DFT results

Formula  Space group  Functional  Remark  Result
VZr₂N  P6₃/mmc  MACE-MPA-0 (machine-learned potential)  -  unit cell volume 126.3 Å³; number of atoms in the cell 8
NaCdP  Pnma  r²SCAN  -  unit cell volume 250.7 Å³; number of atoms in the cell 12; volume per atom 20.89 Å³
Cs2Tl3I2Br3  C2/m  r²SCAN  -  unit cell volume (Z = 2) 899.3 Å³; volume per atom 44.96 Å³
ferric selenite  P6₃/m  r2SCAN+U  -  unit cell volume (Z = 2) 402.6 Å³
Ge₂TiSiN₄O₂  P1  GGA-PBEsol  -  unit cell volume (10 atoms) 139.9 Å³; volume per atom 13.99 Å³
Sn₆Se₅  C2/m  GGA-PBEsol  -  unit cell volume 571.4 Å³; number of atoms in the cell 22; volume per atom 25.97 Å³
Rb2GeF4  Cmcm  r²SCAN  -  unit cell volume 597.5 Å³; number of formula units Z 4
In₃BN₃Sb  P3m1  r2SCAN+rVV10  -  unit cell volume (Z = 1) 132.3 Å³
HgNaCsF₆  P3m1  GGA-PBEsol  doubtful: two programs disagree under PBEsol  unit cell volume 171.8 Å³; number of formula units Z 1
InRh₂P₂  I4/mmm  r2SCAN+rVV10  -  unit cell volume 191.8 Å³; number of formula units Z 2
ZnAl₃Mn₄  I4/mmm  MACE-MPA-0 (machine-learned potential)  -  unit cell volume 213.8 Å³; number of formula units Z 2; volume per atom 13.36 Å³
Al₂RhTi₃C  Fd-3m  r²SCAN  -  unit cell volume (112 atoms) 1544 Å³
CaBa₃Te₄  Cmmm  r²SCAN  -  unit cell volume 658.6 Å³; number of formula units Z 2; volume per atom 41.16 Å³
zinc-blende InP  F-43m  PET-MAD-S 1.6 (machine-learned potential)  -  unit cell volume 205.7 Å³; number of formula units Z 4; volume per atom 25.71 Å³
V₂HfS₂Se₃Te  Cm  r2SCAN+D3(BJ)  -  unit cell volume 390.1 Å³; number of formula units Z 2
CdPb₂SeTe₂  P3m1  r²SCAN  -  unit cell volume (Z = 1) 183.9 Å³
rock-salt KBr  Fm-3m  GGA-PBEsol  -  unit cell volume (8 atoms) 281.9 Å³
InHI  Immm  LDA  -  unit cell volume 311.8 Å³; number of formula units Z 4; volume per atom 25.99 Å³
CoSc₅  C2/m  GGA-PBEsol  -  unit cell volume (Z = 2) 247.4 Å³
PbPTe3  R-3  r2SCAN+rVV10  -  unit cell volume (hexagonal axes, 30 atoms) 1019 Å³; volume per atom 33.97 Å³
K3Pb2TaS6  C2/m  r2SCAN+rVV10  -  unit cell volume 614.2 Å³; number of formula units Z 2; volume per atom 25.59 Å³
KRbF₂  Fm-3m  r²SCAN  -  unit cell volume 283.9 Å³; number of formula units Z 4
Bi₃In₃Zr₁₀  P-62m  r²SCAN  -  unit cell volume 373.4 Å³; number of formula units Z 1
PbCdSe₂  P4/mmm  rVV10  -  unit cell volume 110.2 Å³; number of formula units Z 1